Compound	Space group	Functional	Result
Sn₂Se₂S	Cmc2₁	r2SCAN+rVV10	partial DOS of Sn 5s states at EF per eV and Sn atom 0.30; partial DOS of Sn 5p states at EF per eV and Sn atom 0.15; partial DOS of Se 4p states at EF per eV and Se atom 0.44; partial DOS of S 3p states at EF per eV and S atom 0.42
Zr3Pd2Al7	R-3m	DFT (r2SCAN)	partial DOS of Zr 4d states at EF per eV and Zr atom 0.68; partial DOS of Pd 4d states at EF per eV and Pd atom 0.092; partial DOS of Al 3p states at EF per eV and Al atom 0.11
Hf4MnNiP2	Pm	DFT (r2SCAN)	partial DOS of Hf 5d states at EF per eV and Hf atom 0.50; partial DOS of Mn 3d states at EF per eV and Mn atom 0.46; partial DOS of Ni 3d states at EF per eV and Ni atom 0.26; partial DOS of P 3p states at EF per eV and P atom 0.081
ScCoSn₃	Cmmm	DFT (r2SCAN)	partial DOS of Sc 3d states at EF per eV and Sc atom 0.81; partial DOS of Co 3d states at EF per eV and Co atom 0.87; partial DOS of Sn 5s states at EF per eV and Sn atom 0.024; partial DOS of Sn 5p states at EF per eV and Sn atom 0.21
WPt₅	P6̄2m	DFT (r2SCAN)	partial DOS of W 5d states at EF per eV and W atom 1.27; partial DOS of Pt 5d states at EF per eV and Pt atom 0.84
LaAg₃In₂	C2/m	DFT (r2SCAN)	partial DOS of La 5d states at EF per eV and La atom 0.78; partial DOS of La 4f states at EF per eV and La atom 0.073; partial DOS of Ag 4d states at EF per eV and Ag atom 0.042; partial DOS of In 5s states at EF per eV and In atom 0.049; partial DOS of In 5p states at EF per eV and In atom 0.38
HfZr2Au6	C2/m	DFT (r2SCAN)	partial DOS of Hf 5d states at EF per eV and Hf atom 1.03; partial DOS of Zr 4d states at EF per eV and Zr atom 0.81; partial DOS of Au 5d states at EF per eV and Au atom 0.077
Sr₂IrPt₃Sn₄	P4̄m2	DFT (r2SCAN)	partial DOS of Sr 4d states at EF per eV and Sr atom 0.39; partial DOS of Ir 5d states at EF per eV and Ir atom 1.08; partial DOS of Pt 5d states at EF per eV and Pt atom 0.32; partial DOS of Sn 5s states at EF per eV and Sn atom 0.036; partial DOS of Sn 5p states at EF per eV and Sn atom 0.39
Mg₅Ag₂In₄	Pbam	DFT (r2SCAN)	partial DOS of Ag 4d states at EF per eV and Ag atom 0.036; partial DOS of In 5s states at EF per eV and In atom 0.10; partial DOS of In 5p states at EF per eV and In atom 0.48
SrPt₄Si₄	I4/m	DFT (r2SCAN)	partial DOS of Sr 4d states at EF per eV and Sr atom 0.45; partial DOS of Pt 5d states at EF per eV and Pt atom 0.074; partial DOS of Si 3p states at EF per eV and Si atom 0.14
Y₂ZnGa₂	C2/m	DFT (r2SCAN)	partial DOS of Y 4d states at EF per eV and Y atom 0.65; partial DOS of Zn 3d states at EF per eV and Zn atom 0.013; partial DOS of Ga 4s states at EF per eV and Ga atom 0.014; partial DOS of Ga 4p states at EF per eV and Ga atom 0.24
Co3Cu	R-3m	DFT (r2SCAN)	partial DOS of Co 3d states at EF per eV and Co atom 0.73; partial DOS of Cu 3d states at EF per eV and Cu atom 0.17
BaCu2Si	Pmmn	DFT (r2SCAN)	partial DOS of Ba 5d states at EF per eV and Ba atom 0.57; partial DOS of Cu 3d states at EF per eV and Cu atom 0.058; partial DOS of Si 3p states at EF per eV and Si atom 0.21
Hf6P2S	C2/m	DFT (r2SCAN)	partial DOS of Hf 5d states at EF per eV and Hf atom 0.73; partial DOS of P 3p states at EF per eV and P atom 0.079; partial DOS of S 3p states at EF per eV and S atom 0.054
Ba₂NiTe₂F₂	P4̄m2	DFT (r2SCAN)	partial DOS of Ba 5d states at EF per eV and Ba atom 0.12; partial DOS of Ni 3d states at EF per eV and Ni atom 1.16; partial DOS of Te 5s states at EF per eV and Te atom 0.010; partial DOS of Te 5p states at EF per eV and Te atom 0.70; partial DOS of F 2p states at EF per eV and F atom 0.011
MnNbTe5	P21/m	r2SCAN+rVV10	partial DOS of Mn 3d states at EF per eV and Mn atom 0.21; partial DOS of Nb 4d states at EF per eV and Nb atom 0.58; partial DOS of Te 5s states at EF per eV and Te atom 0.010; partial DOS of Te 5p states at EF per eV and Te atom 0.25
Zr₂RuIn	P2/m	DFT (r2SCAN)	partial DOS of Zr 4d states at EF per eV and Zr atom 0.97; partial DOS of Ru 4d states at EF per eV and Ru atom 0.37; partial DOS of In 5s states at EF per eV and In atom 0.009; partial DOS of In 5p states at EF per eV and In atom 0.21
TaPt₆In	P4/mmm	DFT (r2SCAN)	partial DOS of Ta 5d states at EF per eV and Ta atom 0.030; partial DOS of Pt 5d states at EF per eV and Pt atom 0.16; partial DOS of In 5s states at EF per eV and In atom 0.007; partial DOS of In 5p states at EF per eV and In atom 0.085
Sr₂PtZn₃Ga₄	P4̄m2	DFT (r2SCAN)	partial DOS of Sr 4d states at EF per eV and Sr atom 0.51; partial DOS of Pt 5d states at EF per eV and Pt atom 0.37; partial DOS of Zn 3d states at EF per eV and Zn atom 0.014; partial DOS of Ga 4s states at EF per eV and Ga atom 0.061; partial DOS of Ga 4p states at EF per eV and Ga atom 0.49
V2Pd8Cu	C2/m	DFT (r2SCAN)	partial DOS of V 3d states at EF per eV and V atom 1.63; partial DOS of Pd 4d states at EF per eV and Pd atom 0.43; partial DOS of Cu 3d states at EF per eV and Cu atom 0.22
ScIrAu2	P4/mmm	DFT (r2SCAN)	partial DOS of Sc 3d states at EF per eV and Sc atom 0.081; partial DOS of Ir 5d states at EF per eV and Ir atom 0.084; partial DOS of Au 5d states at EF per eV and Au atom 0.062
Hf2Ni	C2/m	DFT (r2SCAN)	partial DOS of Hf 5d states at EF per eV and Hf atom 0.85; partial DOS of Ni 3d states at EF per eV and Ni atom 0.39
La₂Pt₃CuAs₄	P4̄m2	DFT (r2SCAN)	partial DOS of La 5d states at EF per eV and La atom 0.30; partial DOS of La 4f states at EF per eV and La atom 0.078; partial DOS of Pt 5d states at EF per eV and Pt atom 0.20; partial DOS of Cu 3d states at EF per eV and Cu atom 0.088; partial DOS of As 4s states at EF per eV and As atom 0.023; partial DOS of As 4p states at EF per eV and As atom 0.20
BaRh₂GeAs	I4mm	DFT (r2SCAN)	partial DOS of Ba 5d states at EF per eV and Ba atom 0.52; partial DOS of Rh 4d states at EF per eV and Rh atom 0.41; partial DOS of Ge 4s states at EF per eV and Ge atom 0.025; partial DOS of Ge 4p states at EF per eV and Ge atom 0.29; partial DOS of As 4s states at EF per eV and As atom 0.028; partial DOS of As 4p states at EF per eV and As atom 0.30
LaSnOS₂	P4/nmm	DFT (r2SCAN)	partial DOS of La 5d states at EF per eV and La atom 0.016; partial DOS of La 4f states at EF per eV and La atom 0.006; partial DOS of Sn 5s states at EF per eV and Sn atom 0.27; partial DOS of Sn 5p states at EF per eV and Sn atom 0.15; partial DOS of O 2p states at EF per eV and O atom 0.028; partial DOS of S 3p states at EF per eV and S atom 0.28
Mn₂CoZn	P4mm	DFT (r2SCAN)	partial DOS of Mn 3d states at EF per eV and Mn atom 0.31; partial DOS of Co 3d states at EF per eV and Co atom 0.32; partial DOS of Zn 3d states at EF per eV and Zn atom 0.014
Pd5Al2	Ibam	DFT (r2SCAN)	partial DOS of Pd 4d states at EF per eV and Pd atom 0.22; partial DOS of Al 3p states at EF per eV and Al atom 0.29
HfPd₅Sb	P4/mmm	DFT (r2SCAN)	partial DOS of Hf 5d states at EF per eV and Hf atom 0.29; partial DOS of Pd 4d states at EF per eV and Pd atom 0.17; partial DOS of Sb 5s states at EF per eV and Sb atom 0.11; partial DOS of Sb 5p states at EF per eV and Sb atom 0.43
La₂CoPd	Amm2	DFT (r2SCAN)	partial DOS of La 5d states at EF per eV and La atom 0.55; partial DOS of La 4f states at EF per eV and La atom 0.045; partial DOS of Pd 4d states at EF per eV and Pd atom 0.074; partial DOS of Co 3d states at EF per eV and Co atom 0.25
Sc₂Ni₂Sn	Immm	DFT (r2SCAN)	partial DOS of Sc 3d states at EF per eV and Sc atom 0.63; partial DOS of Ni 3d states at EF per eV and Ni atom 0.52; partial DOS of Sn 5s states at EF per eV and Sn atom 0.015; partial DOS of Sn 5p states at EF per eV and Sn atom 0.38
Ca₆In₅Bi	Cmmm	DFT (r2SCAN)	partial DOS of Ca 3d states at EF per eV and Ca atom 0.21; partial DOS of In 5s states at EF per eV and In atom 0.063; partial DOS of In 5p states at EF per eV and In atom 0.41; partial DOS of Bi 6s states at EF per eV and Bi atom 0.042; partial DOS of Bi 6p states at EF per eV and Bi atom 0.21
FePd₅As	P4/mmm	DFT (r2SCAN)	partial DOS of Fe 3d states at EF per eV and Fe atom 0.78; partial DOS of Pd 4d states at EF per eV and Pd atom 0.11; partial DOS of As 4s states at EF per eV and As atom 0.025; partial DOS of As 4p states at EF per eV and As atom 0.19